Formula & Symmetry & Method & Result \\
\hline
Li$_2$SrGeTe$_4$ & I$\bar{4}$2m, #121 & r2SCAN+rVV10 & unit cell volume (Z = 2) 481.6 Å³ \\
Sc$_7$VPd$_{40}$Sn$_8$ & I4/mmm, #139 & r2SCAN meta-GGA & unit cell volume 1906 Å³; number of formula units Z 2 \\
MgLaYO$_4$ & I4mm, #107 & MACE-MPA-0 (machine-learned potential) & unit cell volume (Z = 2) 183.5 Å³ \\
zinc-blende BeS & F-43m & HSE06 hybrid DFT & unit cell volume 114.3 Å³; number of formula units Z 4; volume per atom 14.29 Å³ \\
NbCu & Cmcm, #63 & r2SCAN meta-GGA & unit cell volume (8 atoms) 118.6 Å³ \\
Cs$_4$FeS$_2$I$_2$ & Cmmm, #65 & r2SCAN+rVV10 & unit cell volume (Z = 4) 1470 Å³ \\
RbTlCl$_2$ & P4/mmm, #123 & r2SCAN+rVV10 & unit cell volume 112.9 Å³; number of formula units Z 1 \\
Rb$_2$RuI$_6$ & Fm$\bar{3}$m, #225 & MACE-MPA-0 (machine-learned potential) & unit cell volume 1512 Å³; number of atoms in the cell 36 \\
BeZnSnGeP4 & C2 & r2SCAN meta-GGA & unit cell volume (16 atoms) 319.2 Å³ \\
Nb$_3$Mn$_2$Ge & I4$_1$/amd, #141 & r2SCAN meta-GGA & unit cell volume 752.6 Å³; number of atoms in the cell 48; volume per atom 15.68 Å³ \\
ZnAl2O4 spinel & Fd-3m & r2SCAN meta-GGA & unit cell volume 527.6 Å³; number of formula units Z 8 \\
SnPo & F-43m & PET-MAD-S 1.6 (machine-learned potential) & unit cell volume 381.5 Å³; number of formula units Z 4 \\
Hf$_2$Ta$_2$CN$_3$ & P4mm, #99 & PET-OMat-S (machine-learned potential) & unit cell volume (Z = 1) 90.91 Å³ \\
ScZr$_2$Rh$_4$Zn & R$\bar{3}$m, #166 & PET-MAD-S 1.6 (machine-learned potential) & unit cell volume (hexagonal axes, 24 atoms) 390.0 Å³; volume per atom 16.25 Å³ \\
K2NiF4-type barium orthostannate & - & rigid-ion Morse (force field) & unit cell volume 229.1 Å³; number of formula units Z 2; volume per atom 16.36 Å³ \\
K$_2$Ir$_3$Ge$_3$ & Cmcm, #63 & r2SCAN meta-GGA & unit cell volume 728.6 Å³; number of formula units Z 4; volume per atom 22.77 Å³ \\
CuGaSnS$_4$ & I$\bar{4}$, #82 & r2SCAN meta-GGA & unit cell volume (Z = 2) 307.9 Å³; volume per atom 21.99 Å³ \\
CsCl-type MgRh & Pm-3m & DFT (PBE) & unit cell volume 30.40 Å³; number of atoms in the cell 2; volume per atom 15.20 Å³ \\
ScGaN$_2$ & P4/mmm, #123 & DFT-LDA & unit cell volume 40.82 Å³; number of formula units Z 1 \\
Sc3B4Se & P-6m2 & DFT (PBEsol) & unit cell volume (Z = 1) 95.44 Å³ \\
K3SnS3 & C2/m & r2SCAN+rVV10 & unit cell volume 844.8 Å³; number of atoms in the cell 28; volume per atom 30.17 Å³ \\
ordered Zr$_{0.5}$Ti$_{0.5}$Se$_2$ & P$\bar{4}$m2, #115 & DFT (PBEsol) & unit cell volume (6 atoms) 131.4 Å³ \\
Rb$_2$Se$_5$ & C2/m, #12 & DFT (PBEsol) & unit cell volume 417.5 Å³; number of atoms in the cell 14; volume per atom 29.82 Å³ \\
Hg$_6$S$_3$SeTe$_2$ & P3m1, #156 & DFT-LDA & unit cell volume 335.7 Å³; number of formula units Z 1 \\